Simulation summary

Crystal; Symmetry; Functional; Result
Na2AgPO4; Pmn21; a calculation of effective masses (r2SCAN on HSE06's structure, without spin-orbit coupling); "density-of-states mass of the electrons 0.49 mₑ; density-of-states mass of the holes 7.49 mₑ; mean hole mass 4.13 mₑ; electrons' least distance to the next band, among the states near their edge 1.93 eV; electron mass in the lightest direction 0.42 mₑ; electron mass in the heaviest direction 0.55 mₑ"
AuBr(001) on a GaAs(100) substrate, lattice match 2; -; r2SCAN+rVV10; "work of separation 0.320 J/m²; shortest distance across 3.19 Å; interface dipole -0.545 eV"
AlP(110)/CuGaSe₂(110) heterojunction; -; HSE06; valence offset (film less substrate) -0.69 eV
tetragonal CdTh(AsO₄)₂; I-4m2, no. 119; r2SCAN shifted to the HSE06 gap; "refractive index at 589 nm (across c) 1.83; refractive index at 589 nm (along c) 1.91"